Formula; Space group; Case; Theory; Remark; Result; expt.
hexagonal NiCo2Ge2; P-6m2, hexagonal; (11-20) facet, d_slab = 7.7 Å; PBEsol+DMFT; not the ground state; electronic specific heat coefficient 34.825 mJ/(mol K²); -
tetragonal NbCo3Si2; P4/mmm, tetragonal; -; PBEsol+DMFT; -; electronic specific heat coefficient 16.944 mJ/(mol K²); -
tetragonal WRu2Ni; P4/mmm, tetragonal; -; PBEsol+DMFT; -; electronic specific heat coefficient 6.596 mJ/(mol K²); -
tetragonal Mn7GeN2; P4/mmm, tetragonal; -; r2SCAN; -; "formation energy relative to the convex hull 20 meV per atom; cohesive energy (E_coh) 3.94 eV atom⁻¹; electronic DOS g(EF) 0.50 per eV per atom; Sommerfeld constant without mass enhancement 11.7 mJ/(mol K²); mass per unit volume 6.37 g/cm^3"; -
hexagonal VMoP2; P6_3/mmc, hexagonal; keeping the MnMoP2 lattice; PBEsol+DMFT; -; electronic specific heat coefficient 7.544 mJ/(mol K²); -
FeIn2TeSe3; P1; -; r2SCAN+rVV10; -; "S_vib at 50 K 51.1 J/(mol K); S_vib at 100 K 119.7 J/(mol K); S_vib at 200 K 220.5 J/(mol K); S_vib at 298 K 285.6 J/(mol K); S_vib at 600 K 405.3 J/(mol K); S_vib at 1000 K 493.5 J/(mol K)"; -
Mg5Pd6Bi; Cmmm; -; r2SCAN; -; "formation energy relative to the convex hull 29 meV per atom; cohesive energy (E_coh) 3.57 eV atom⁻¹; electronic DOS g(EF) 0.35 per eV per atom; Sommerfeld constant without mass enhancement 10.0 mJ/(mol K²); mass per unit volume 8.08 g/cm^3; ΔEf with SOC -0.599 eV atom⁻¹"; -
tetragonal Ta4Ir5Sb5; I-4, tetragonal; -; r2SCAN; -; "S_vib at 50 K 45 J/(mol K); S_vib at 100 K 164 J/(mol K); S_vib at 200 K 358 J/(mol K); S_vib at 298 K 487 J/(mol K); S_vib at 600 K 725 J/(mol K); S_vib at 1000 K 902 J/(mol K)"; -
monoclinic Zr2CoNi; P2_1/m, monoclinic; at a pressure of 4 GPa; PBEsol+DMFT; -; electronic specific heat coefficient 9.284 mJ/(mol K²); -
orthorhombic OsSb2; Pnnm, orthorhombic; -; r2SCAN; -; "CV,m at 50 K 21.3 J/(mol K); CV,m at 100 K 49.8 J/(mol K); CV,m at 200 K 66.9 J/(mol K); CV,m at 298 K 71.1 J/(mol K); CV,m at 600 K 73.8 J/(mol K); CV,m at 1000 K 74.4 J/(mol K)"; -
tetragonal Y2Ge2O7; -; -; r2SCAN, harmonic; -; "edge wavenumber ratio ν_high/ν_low for the first gap in the r2SCAN lattice vibration spectrum (1 in the absence of a gap) 1.22; ZPVE (r²SCAN) 70.4 meV per atom; r²SCAN-calculated S_vib at 298 K 211 J/(mol K)"; -
Mg2Ag4Zn3; C2/m; -; r2SCAN; -; "formation energy relative to the convex hull 26 meV per atom; cohesive energy (E_coh) 2.25 eV atom⁻¹; electronic DOS g(EF) 0.24 per eV per atom; Sommerfeld constant without mass enhancement 5.13 mJ/(mol K²); mass per unit volume 7.53 g/cm^3"; -
monoclinic Na3CePa2Te6; C2/m, monoclinic; -; r2SCAN+rVV10; -; "formation energy relative to the convex hull 32 meV per atom; cohesive energy (E_coh) 4.25 eV atom⁻¹; electronic DOS g(EF) 0.60 per eV per atom; Sommerfeld constant without mass enhancement 17.0 mJ/(mol K²); mass per unit volume 6.16 g/cm^3; ΔEf with SOC -1.195 eV atom⁻¹"; -
monoclinic La4PSeS2; P2/m, monoclinic; -; r2SCAN+rVV10; -; "formation energy relative to the convex hull 8 meV per atom; cohesive energy (E_coh) 5.96 eV atom⁻¹; electronic DOS g(EF) 0.45 per eV per atom; Sommerfeld constant without mass enhancement 8.48 mJ/(mol K²); mass per unit volume 5.71 g/cm^3"; -
3R-AgGaO2; -; -; r2SCAN; -; "average linear thermal expansion coefficient at 300 K 7.528 ppm/K; overall Grueneisen parameter (T = 300 K) 1.296; CP(T = 300 K) 79.72 J/(mol K); entropy (298.15 K) 87.40 J/(mol K)"; -
CoMnCr4S8; F-43m; -; r2SCAN; -; "CV,m at 50 K 42 J/(mol K); CV,m at 100 K 144 J/(mol K); CV,m at 200 K 266 J/(mol K); CV,m at 298 K 307 J/(mol K); CV,m at 600 K 337 J/(mol K); CV,m at 1000 K 344 J/(mol K)"; -
CrTi2HfC4; Cm; -; PBEsol+DMFT; -; electronic specific heat coefficient 20.920 mJ/(mol K²); -
monoclinic Ta2CrMn2Co; C2/m, monoclinic; -; PBEsol+DMFT; -; electronic specific heat coefficient 23.130 mJ/(mol K²); -
HfMn2; P63/mmc; -; PBEsol+DMFT; -; electronic specific heat coefficient 15.360 mJ/(mol K²); -
Mg3SnSe4; Cmmm; -; r2SCAN; -; "lowest zone-centre optic mode frequency (negative when imaginary) 65.19 cm^-1; average linear thermal expansion coefficient at 300 K 19.71 ppm/K; overall Grueneisen parameter (T = 300 K) 2.089; CP(T = 300 K) 198.40 J/(mol K); entropy (298.15 K) 297.92 J/(mol K)"; -
Co2AsTe2; P63/mmc; sheet, 1 layer; PBEsol+DMFT; -; electronic specific heat coefficient 9.420 mJ/(mol K²); -
GeO2; Pna21; -; r2SCAN; -; "S_vib at 50 K 6.0 J/(mol K); S_vib at 100 K 17.1 J/(mol K); S_vib at 200 K 39.3 J/(mol K); S_vib at 298 K 57.9 J/(mol K); S_vib at 600 K 99.9 J/(mol K); S_vib at 1000 K 135.3 J/(mol K)"; GeO2 (phase not stated): standard entropy 13.21 cal/(mol K) (298 K)
monoclinic ScVO4; P2/c, monoclinic; -; r2SCAN; -; "CV,m at 50 K 10.2 J/(mol K); CV,m at 100 K 37.8 J/(mol K); CV,m at 200 K 83.4 J/(mol K); CV,m at 298 K 108.6 J/(mol K); CV,m at 600 K 136.2 J/(mol K); CV,m at 1000 K 144.6 J/(mol K)"; -
tetragonal Pt2CoAl3; P4/mmm, tetragonal; -; PBEsol+DMFT; -; electronic specific heat coefficient 9.192 mJ/(mol K²); -
corundum-type V2O3; R-3c, rhombohedral; -; PBEsol+DMFT; -; electronic specific heat coefficient 77.65 mJ/(mol K²); -
tetragonal ordered Mg0.5Cd0.5S; I4_1/amd, tetragonal; -; r2SCAN; -; "S_vib at 50 K 5.8 J/(mol K); S_vib at 100 K 20.4 J/(mol K); S_vib at 200 K 46.0 J/(mol K); S_vib at 298 K 63.8 J/(mol K); S_vib at 600 K 97.4 J/(mol K); S_vib at 1000 K 122.6 J/(mol K)"; -
Ru3PdAl4; Im-3m; -; PBEsol; -; "average linear thermal expansion coefficient at 300 K 8.350 ppm/K; overall Grueneisen parameter (T = 300 K) 1.869; CP(T = 300 K) 182.88 J/(mol K); entropy (298.15 K) 200.80 J/(mol K)"; -
YFe4As2; P42/mnm; -; r2SCAN; -; "formation energy relative to the convex hull 106 meV per atom; cohesive energy (E_coh) 4.52 eV atom⁻¹; electronic DOS g(EF) 0.43 per eV per atom; Sommerfeld constant without mass enhancement 7.14 mJ/(mol K²); mass per unit volume 7.20 g/cm^3"; -
trigonal LaMgCu2Zn2; P-3m1, trigonal; -; r2SCAN; -; "formation energy relative to the convex hull 39 meV per atom; cohesive energy (E_coh) 2.96 eV atom⁻¹; electronic DOS g(EF) 0.65 per eV per atom; Sommerfeld constant without mass enhancement 9.18 mJ/(mol K²); mass per unit volume 6.25 g/cm^3"; -
tetragonal SrMgRh; I4/mmm, tetragonal; -; r2SCAN; -; "formation energy relative to the convex hull 46 meV per atom; cohesive energy (E_coh) 3.27 eV atom⁻¹; electronic DOS g(EF) 0.45 per eV per atom; Sommerfeld constant without mass enhancement 3.15 mJ/(mol K²); mass per unit volume 4.89 g/cm^3"; -
CsRh2O4; Pmmn; -; r2SCAN; -; "formation energy relative to the convex hull 0.0 meV per atom; cohesive energy (E_coh) 4.46 eV atom⁻¹; electronic DOS g(EF) 0.55 per eV per atom; Sommerfeld constant without mass enhancement 9.03 mJ/(mol K²); mass per unit volume 5.93 g/cm^3"; -
trigonal ordered Sc4.5Al1.5N; P-3m1, trigonal; -; r2SCAN; -; "CV,m at 50 K 23.1 J/(mol K); CV,m at 100 K 79.8 J/(mol K); CV,m at 200 K 135.1 J/(mol K); CV,m at 298 K 154.0 J/(mol K); CV,m at 600 K 168.7 J/(mol K); CV,m at 1000 K 172.2 J/(mol K)"; -